Computed values

## PbSnSeTe (C2)
B3LYP results
excess enthalpy over a mechanical mixture of Pmm2 Pb2SeTe and Pmm2 Sn2SeTe: -1.314 meV/atom